rhombohedral RhPd₃Te₆ (R3, #146), substitutional bromine impurity at the tellurium site (BrTe) (site 2 of 2), 1 out of 18 by DFT-PBEsol → density of states within about 0.4 eV of the Fermi energy 0.525 states/eV per atom
Mg2CdZnSe4 (I-42m) by G0W0 with the Wannier-Mott model (from r2SCAN) (remark: with the binding by the Wannier-Mott model) → theoretical G0W0+BSE optical gap 3.24 eV, G0W0-BSE energy of the first direct exciton 3.24 eV
rhombohedral ZrSHBr (R3m, #160), 2D sheet, layer number N = 1 by HSE06+BSE → electron–hole binding energy of the lowest direct excitonic state 0.902 eV, energy of the first bright exciton 2.098 eV
Au(110) contact on CaS(100), lattice match 2 by r2SCAN+rVV10 with HSE06 band edges (remark: this method failed a lab check: a barrier's change between two metals on one substrate) → φBn 1.30 eV, φBp 2.09 eV
triclinic Ca₂CrN₃ (P1̄, #2) by DFT-r2SCAN → electron Fröhlich coupling constant 1.88, electron polaron binding energy 104 meV, electron polaron effective mass 2.2 m0, hole Fröhlich coupling constant 2.17, polaron binding energy Ep (holes) 120 meV, polaronic hole mass 3.3 m0
orthorhombic BaAl₄S₇ (Pmn2₁, #31), substitutional silicon impurity at the aluminum site (SiAl), crystallographic site 4b, atomic coordinates (0.12, 0.67, 0.4) by r2SCAN with HSE06 band edges → (+1/0) thermodynamic transition level above the valence band edge 2.97 eV, (+1/0) thermodynamic transition level below the conduction band edge 1.18 eV
orthorhombic SiSeS (Cmmm, #65), at T = 600 K by r2SCAN+rVV10 → κ_lat (a axis) 0.49 W m-1 K-1, lattice thermal conductivity κl in the b direction 0.35 W m-1 K-1, lattice part of the thermal conductivity along c 9.1 W m-1 K-1
monoclinic TlZnInI₂Br₄ (C2, #5) by r2SCAN+D3(BJ)-ATM → harmonic mean of the directional hole effective masses 0.761 m0
orthorhombic BaPd₅As₃ (Cmcm, #63) by DFT-r2SCAN → 450 nm reflectance 47 %, 550 nm reflectance 53 %, 633 nm reflectance 57 %, 650 nm reflectance 56 %
orthorhombic Mo₄PdAu (Pmma, #51) by DFT-r2SCAN → formation enthalpy 0.0 eV per atom
monoclinic Sr₃P₃N₇ (P2/c, #13), at T = 300 K by DFT-r2SCAN → median speed of heat-carrying phonons along the highest-κ direction 2.4 km/s, median relaxation time of heat-carrying phonons along the highest-κ direction 8.2 ps
hexagonal ErPdSn (P6̄2m, #189) by DFT-r2SCAN (remark: metallic, and in good metals electrons carry most of the heat) → Pugh's ductility index (B/G) 2.21, longitudinal elastic wave velocity (vl) 4.09 km/s, transverse wave speed cT 2.17 km/s, Debye velocity 2.43 km/s, Debye temperature θD 261 K, glass limit of κ_lat 0.61 W m-1 K-1
Tl2Pb2TeO6 (C2/m) by r2SCAN shifted to the HSE06 gap → long-wavelength refractive index 2.28, high-frequency dielectric constant 5.21, RI at 589 nm 2.43, optical anisotropy Δn in the long-wavelength limit 0.076, birefringence Δn at 589 nm 0.081, direct absorption onset at α = 1 μm⁻¹ 3.15 eV
triclinic sodium ferrate(IV) (Na₄FeO₄) (P1̄, #2) by r2SCAN+U → rigidity modulus 30.2 GPa, Young's modulus E 77.2 GPa, negative ratio of transverse to axial strain 0.28, density 2.96 g/cc, bulk modulus under hydrostatic loading 57.1 GPa, universal anisotropy 0.55
orthorhombic LaIn (Cmcm, #63) by DFT-r2SCAN → mean atomic volume 33 Å^3/atom
hexagonal V₄AlGeC₂ (P6̄m2, #187) by DFT-r2SCAN → plasma frequency ωp 3.83 eV, rms band velocity at the Fermi level 4.03 ×10⁵ m/s, ρλ 14.4 ×10⁻¹⁶ Ω m², lowest Drude plasma frequency 1.71 eV, maximum plasma frequency 4.54 eV, resistivity × MFP along the best axis 10.7 ×10⁻¹⁶ Ω m²